First-principles data

1. ilmenite-type potassium metaantimonate: r2SCAN theoretical bandgap energy 3.60 eV
2. La3GaTe2 in Fddd: HSE06 theoretical bandgap energy 0.00 eV
3. Na2MgPaS4 in P2/m: r2SCAN theoretical bandgap energy 0.05 eV
4. LiSbTeO6 in P-31c: r2SCAN theoretical bandgap energy 3.17 eV
5. Ag3SAt in P21: r²SCAN+rVV10 theoretical bandgap energy 0.33 eV
6. Ti2Ni3 in Cmcm, +2% uniaxial deformation along [100]: r2SCAN theoretical bandgap energy 0.00 eV
7. TaPdTe4 in Cm: BEEF-vdW theoretical bandgap energy 0.00 eV
8. ZrTe6Cl6 in Pbcm: r²SCAN+rVV10 theoretical bandgap energy 1.33 eV
9. Cs4RbK3F8 in R-3m: HSE06 theoretical bandgap energy 7.52 eV
10. Pt2Se3 in Cmcm: HSE06 theoretical bandgap energy 0.00 eV
11. chalcopyrite copper gallium selenide, +1.5% equibiaxial strain in (110): HSE06 theoretical bandgap energy 1.29 eV [measured: unstrained CuGaSe2 (chalcopyrite, I-42d): band gap = 1.7 eV]
12. ScInN2 in R-3m, at 15 GPa: MVS theoretical bandgap energy 2.40 eV
13. K3CuGe4 in Pmmn: HSE06 theoretical bandgap energy 1.34 eV
14. GaSiO3 in P-31m: LAK theoretical bandgap energy 4.76 eV
15. Ti2TaSiGe5 in C2: HSE06 theoretical bandgap energy 0.00 eV
16. In4AlSb5 in I-4m2, [110], [001] shear strain component = +0.75%: HSE06 theoretical bandgap energy 0.60 eV